With r2SCAN, we obtain for Ba2GaAl7 intermetallic [P-4m2, #115] a phonon-limited in-plane resistivity ρab at room temperature of 20.19 μΩ·cm, a phonon contribution to the c-axis resistivity at room temperature of 87.79 μΩ·cm, a λep of 0.297 and an electron MFP at room temperature of 10.92 nm.
With r2SCAN, we obtain for SrScZn2Ga2 intermetallic [P-3m1, #164] (at the lattice parameters of SrYZn2Ga2) a phonon-limited in-plane resistivity ρab at room temperature of 25.32 μΩ·cm, a phonon contribution to the c-axis resistivity at room temperature of 51.31 μΩ·cm, a λep of 0.374 and an electron MFP at room temperature of 7.597 nm.